Computed values

Task: estimate the HSE06 result for B3O3N (space group #155).
Answer: unit-cell volume (hexagonal axes, Z = 33) 5064 Å³ and volume per atom 21.92 Å³

Q: What does r2SCAN give for Zn3In2O4 (space group #166)?
A: The unit-cell volume (hexagonal axes) is 1538 Å³ and the number of formula units Z is 12.

Task: estimate the r2SCAN result for Ba2RhIr (space group #38).
Answer: unit-cell volume (Z = 2) 245.3 Å³

Task: estimate the LDA result for C15 CaAl2.
Answer: unit-cell volume 484.1 Å³, number of atoms in the cell 24 and volume per atom 20.17 Å³

Q: What does r2SCAN give for Co6InN3 (space group #63)?
A: The unit-cell volume is 641.2 Å³ and the number of atoms in the cell is 40.

Task: estimate the MACE-MPA-0 (machine-learned potential) result for AlNi6Ga (space group #123).
Answer: unit-cell volume 91.08 Å³, number of formula units Z 1 and volume per atom 11.38 Å³

Task: estimate the r²SCAN+D3(BJ)-ATM result for CdPSe2S (space group #12).
Answer: unit-cell volume 483.8 Å³ and number of formula units Z 4

Task: estimate the PBE result for IrIn6Ge2O8 (space group Fm-3m).
Answer: unit-cell volume 1076 Å³ and number of formula units Z 4

Q: What does r2SCAN give for Nb2Ni3Si (space group #166)?
A: The unit-cell volume (hexagonal axes, Z = 3) is 232.4 Å³.

Q: What does r²SCAN+rVV10 give for Sb2Te3 (space group #166)?
A: The unit-cell volume (hexagonal axes, Z = 3) is 494.6 Å³.

Q: What does r2SCAN give for In2Ga2PAs3 (space group #25)?
A: The unit-cell volume is 198.7 Å³, the number of formula units Z is 1 and the volume per atom is 24.84 Å³.

Q: What does LDA give for Mg4MnSe4Te (space group #82)?
A: The unit-cell volume (20 atoms) is 520.5 Å³ and the volume per atom is 26.03 Å³.

Q: What does LDA give for K3AlGa2Sb3H3 (space group Cm)?
A: The unit-cell volume (Z = 2) is 576.3 Å³.

Task: estimate the r2SCAN result for Sb2OSeS (space group P1) (remark: doubtful: the cells may differ in a second way, such as a distortion that only some of them made, so their differences needn't come from the stated change).
Answer: unit-cell volume 242.4 Å³ and number of atoms in the cell 10

Q: What does LDA give for Ba2SbZnN (space group #123)?
A: The unit-cell volume is 133.3 Å³ and the number of atoms in the cell is 5.

Task: estimate the PBE result for GaScN2 (space group #156).
Answer: unit-cell volume (12 atoms) 158.6 Å³

Task: estimate the r²SCAN+rVV10 result for Li2Cu2TiS4 (space group #121).
Answer: unit-cell volume (18 atoms) 335.2 Å³ and volume per atom 18.62 Å³

Q: What does LAK give for In2AlN3 (space group P3m1)?
A: The unit-cell volume (12 atoms) is 171.0 Å³ and the volume per atom is 14.25 Å³.

Q: What does PBEsol give for Ta3Fe7CoSn (space group #160)?
A: The unit-cell volume (hexagonal axes) is 458.8 Å³, the number of formula units Z is 3 and the volume per atom is 12.74 Å³.

Q: What does CHGNet 0.3.0 (machine-learned potential) give for LaAg2 (space group P6/mmm)?
A: The unit-cell volume is 75.87 Å³ and the number of formula units Z is 1.

Task: estimate the r²SCAN+D4 result for Nb3Te2Br4 (space group #2).
Answer: unit-cell volume 487.3 Å³ and number of atoms in the cell 18

Task: estimate the r²SCAN+rVV10 result for NbCu (space group #129).
Answer: unit-cell volume (Z = 2) 60.12 Å³ and volume per atom 15.03 Å³

Task: estimate the SCAN+rVV10 result for YTiIr2 (space group #123).
Answer: unit-cell volume (4 atoms) 67.18 Å³

Task: estimate the HSE06 result for In2AsPO6 (space group #160).
Answer: unit-cell volume (hexagonal axes, 30 atoms) 466.1 Å³